Calculated properties

Q: What does DFT-r2SCAN give for La3Au2O (C2/c, no. 15)?
A: The unit-cell volume is 624.5 Å³ and the number of formula units Z is 4.

Task: estimate the DFT-PBEsol result for GaAlN2 (P3m1).
Answer: unit-cell volume 87.40 Å³ and number of atoms in the cell 8

Task: estimate the MACE-MPA-0 (machine-learned potential) result for La4Mn3RuSi4 (Pmm2, no. 25).
Answer: unit-cell volume (Z = 1) 254.3 Å³

Q: What does DFT-r2SCAN give for Nb3Ga (Pm-3m, no. 221)?
A: The unit-cell volume is 68.55 Å³ and the number of atoms in the cell is 4.

Q: What does DFT-r2SCAN give for InZnRhO4 (Imma, no. 74)?
A: The unit-cell volume (Z = 4) is 331.4 Å³ and the volume per atom is 11.83 Å³.

Q: What does PET-OMAD-S (machine-learned potential) give for hcp hafnium metal?
A: The unit-cell volume is 43.43 Å³, the number of atoms in the cell is 2 and the volume per atom is 21.71 Å³.

Task: estimate the DFT-PBEsol result for Rb2AcYTe3S (Pm, no. 6).
Answer: unit-cell volume 294.6 Å³ and number of atoms in the cell 8

Q: What does DFT (LDA) give for AgCuSn (I4/mmm, no. 139)?
A: The unit-cell volume (Z = 4) is 206.3 Å³.

Task: estimate the r2SCAN+rVV10 result for Pa2ZrSe6 (C2/m).
Answer: unit-cell volume 537.1 Å³ and number of formula units Z 2

Q: What does PBE+D3(BJ) give for Ag2MnSiO4 (P-3m1, no. 164)?
A: The unit-cell volume (Z = 1) is 102.5 Å³ and the volume per atom is 12.81 Å³.

Q: What does DFT-PBEsol give for HfCoNiSi2 (I-4m2, no. 119)?
A: The unit-cell volume (Z = 2) is 130.8 Å³ and the volume per atom is 13.08 Å³.

Q: What does DFT-PBEsol give for antifluorite dipotassium selenide?
A: The unit-cell volume (12 atoms) is 442.3 Å³.